Calculated properties

formula, space group, functional, result
Ga2InN3, Pmn21, HSE06, volume of the unit cell 151.7 Å³; number of atoms in the cell 12
Al2InN3, P3m1, PET-MAD-S 1.6+D3(BJ) (machine-learned potential), unit cell volume (Z = 2) 143.5 Å³
Ga3AlMg4Ba4, I4mm, PBEsol, unit cell volume 715.4 Å³; number of formula units Z 2
In2BaO4, R-3m, HSE06+D3, "volume of the unit cell (hexagonal axes, 21 atoms) 356.5 Å³; volume per atom 16.98 Å³"
GaW3, Pm-3n, r2SCAN, volume of the unit cell (8 atoms) 122.5 Å³; volume per atom 15.31 Å³
ThGeTe, I4/mmm, r2SCAN, unit-cell volume (Z = 4) 329.5 Å³
Sn5Ga2La5, C2/m, r2SCAN, volume of the unit cell (24 atoms) 709.7 Å³; volume per atom 29.57 Å³
Al3Ag, C2/m, EAM (force field), unit cell volume 133.3 Å³; number of formula units Z 2
La5Pd2Au2, Cmce, r2SCAN, volume of the unit cell (36 atoms) 1008 Å³; volume per atom 27.99 Å³
V2WNbGe8, Pmmm, PBE+rVV10L, volume of the conventional unit cell (12 atoms) 185.0 Å³
Al2SiO5, Pbam, r2SCAN, volume of the conventional unit cell 161.1 Å³; number of atoms in the cell 16; volume per atom 10.07 Å³
Al4NSb3, I-42m, HSE06, unit cell volume (16 atoms) 363.8 Å³
Ga2In4PSb5, P3m1, vdW-DF-C09, unit cell volume 380.3 Å³; number of atoms in the cell 12
Ni5Li, P4/mmm, HSE06, unit cell volume 67.26 Å³; number of atoms in the cell 6; volume per atom 11.21 Å³
Zr2HfO3, P-62m, r2SCAN, unit-cell volume 152.4 Å³; number of formula units Z 2
Sc6AsP2Te3, C2/m, r2SCAN, cell volume (24 atoms) 534.0 Å³